BaMgSe2 (R-3m) / r²SCAN+rVV10 / unit cell volume (hexagonal axes, 12 atoms): 329.9 Å³ / volume per atom: 27.49 Å³
WRh<sub>3</sub> (No. 194) / PET-OMAD-S (machine-learned potential) / cell volume V (Z = 2): 110.8 Å³ / volume per atom: 13.85 Å³